Computed values

Within DFT (r2SCAN), AgMnO2 (space group C2/m) (+2% biaxial strain in the (100) plane) (remark: not the ground state) is found to have a volume of 12.7 Å³ per atom.
tetragonal Al4NiCo5Ta2 (space group I4/mmm) was studied in DFT (r2SCAN), where its volume equals 12.2 Å³ per atom.